rhombohedral Ge4 Sn2 Te7 in R-3m, no. 166 by r2SCAN+rVV10 → electrons per atom (filled shells, Te 5s) 1.8, band centre from the Fermi level (filled shells, Te 5s) -11.28 eV, electrons per atom (filled shells, Te 5p) 4.1, band centre from the Fermi level (filled shells, Te 5p) -2.88 eV
MoAs4 in C2/c by r²SCAN → permittivity at 633 nm (ε1) 16, permittivity at 633 nm (ε2) 13
orthorhombic Au2 Ga1 Pd1 in Fmmm, no. 69 by r²SCAN → states at the Fermi level per eV per atom of its element (Au 5d) 0.097, states at the Fermi level per eV per atom of its element (Pd 4d) 0.29, states at the Fermi level per eV per atom of its element (Ga 4s) 0.091, states at the Fermi level per eV per atom of its element (Ga 4p) 0.34
rutile GeO2 in P42/mnm, As on Ge's site next to a vacancy of O by PBE0 → metastable transition level above valence band (+1/0) 4.06 eV, metastable transition level above valence band (0/-1) 3.99 eV
Am2BN2I in P21/m by r²SCAN → energy above hull 48 meV/atom, cohesive energy 4.92 eV/atom, density 8.02 g/cm³, formation energy with spin-orbit coupling -1.274 eV/atom
rhombohedral C1 N2 O1 Sr2 in R-3m, no. 166, element: C, hole: whole by r2SCAN, with a whole hole → first inflection of the C K edge with a whole hole 287.5 eV, first peak of the C K edge with a whole hole 287.9 eV, cross-section at the first peak of the C K edge with a whole hole 12.593 Mb, tallest peak of the C K edge with a whole hole 287.9 eV
orthorhombic C4H8Cl3MnN in Cmc2_1, no. 36 by r2SCAN+rVV10 (remark: has imaginary modes) → most imaginary phonon frequency -85 cm-1, highest phonon frequency 3396 cm-1, highest longitudinal phonon frequency at gamma 3396 cm-1
rhombohedral Ga1 Hg1 Sb1 Te1 in R3m, no. 160 by r2SCAN + SOC (remark: The undoped crystal's own electrons and holes change the coefficient by 10 μV/K or more up to 10¹⁸ per cm³ at 300 K, up to 10¹⁹ at 600 K and up to 10²⁰ at 900 K, and the second set's often at heavier doping and lower temperature too. Those values, of which some even have their sign reversed, hang on the gap, and on giving electrons and holes the same relaxation time. r2SCAN can close a real gap. HSE06 gives these bands a gap of 0.01 eV) → undoped Seebeck coefficient (300 K) -50 μV/K, undoped Seebeck coefficient (600 K) -70 μV/K, undoped Seebeck coefficient (900 K) -100 μV/K